DFT results

Task: estimate the DFT-r2SCAN result for rock-salt LaSb (space group Fm-3m).
Answer: magnetic moment per formula unit 0.00 μB

Q: What does r2SCAN+rVV10 give for tetragonal LiIrPtZn (space group I4/mmm) (remark: the magnetic order is undecided)?
A: The magnetic moment per formula unit is 0.3 μB.

Q: What does DFT-r2SCAN give for cubic Nd3Cu3Sb4 (space group I-43d) (remark: 4f moments left out)?
A: The magnetic moment per formula unit is 0.00 μB.

Q: What does DFT-r2SCAN give for Ba2SrNbO6 (space group C2/m)?
A: The magnetic moment per formula unit is 1.0 μB.

Task: estimate the DFT-r2SCAN result for tetragonal TbNi2Sb2 (space group P4/nmm) (remark: 4f moments left out).
Answer: magnetic moment per formula unit 0.00 μB

Q: What does r2SCAN+U give for tetragonal Ni4(PO4)3 (space group I-42d) (remark: the magnetic order is undecided)?
A: The magnetic moment per formula unit is 7.00 μB.

Task: estimate the DFT-HSE06 result for orthorhombic yttrium oxysulfide (Y2O2S) (space group Immm).
Answer: magnetic moment per formula unit 0.00 μB

Q: What does r2SCAN+rVV10 give for hexagonal LiTi5Sb3 (space group P63/mcm)?
A: The magnetic moment per formula unit is 0.6 μB.

Q: What does DFT-r2SCAN give for BaPdSc2O6 (space group I4/mmm)?
A: The magnetic moment per formula unit is 0.00 μB.

Q: What does r2SCAN+rVV10 give for cubic K8Li6Be6GeF30 (space group Pm-3)?
A: The magnetic moment per formula unit is 0.00 μB.

Task: estimate the HSEsol result for monoclinic Cr5Te8.
Answer: magnetic moment per formula unit 14.76 μB

Task: estimate the DFT-r2SCAN result for trigonal NaPrCd2S4 (space group P-3m1) (remark: 4f moments left out).
Answer: magnetic moment per formula unit 0.00 μB

Task: estimate the DFT-r2SCAN result for hexagonal Mn9Bi8 (space group P-6m2).
Answer: magnetic moment per formula unit 28.34 μB

Q: What does r2SCAN+rVV10 give for hexagonal InAl2N3 (space group P63mc)?
A: The magnetic moment per formula unit is 0.00 μB.

Q: What does DFT-r2SCAN give for rock-salt germanium monosulfide?
A: The magnetic moment per formula unit is 0.00 μB.

Q: What does PBE+U give for La4Ni3O10 (space group Cmce)?
A: The magnetic moment per formula unit is 4.00 μB.

Task: estimate the DFT-r2SCAN result for HfTi2CN2 (space group C2/m).
Answer: magnetic moment per formula unit 0.00 μB

Task: estimate the r2SCAN+rVV10 result for antiperovskite Y3InC.
Answer: magnetic moment per formula unit 0.00 μB

Task: estimate the r2SCAN+U result for rhombohedral Ni5MnTi2O12 (space group R3).
Answer: magnetic moment per formula unit 0.00 μB

Q: What does rVV10 give for Hf2VTe6 (space group C2/m) (remark: other calculations of this phase find no net moment)?
A: The magnetic moment per formula unit is 1.64 μB.

Q: What does DFT-PBE give for rhombohedral CdMnAsCl (space group R3m) (remark: not the ground state)?
A: The magnetic moment per formula unit is 4.60 μB.

Task: estimate the DFT-r2SCAN result for cubic Li4Ni3H12 (space group Im-3m).
Answer: magnetic moment per formula unit 0.00 μB

Q: What does vdW-DF give for tetragonal La2MnIr4As3 (space group P-4m2) (remark: not the ground state)?
A: The magnetic moment per formula unit is 2.26 μB.

Q: What does DFT-PBE give for tetragonal LuPdN (space group P4/mmm)?
A: The magnetic moment per formula unit is 0.00 μB.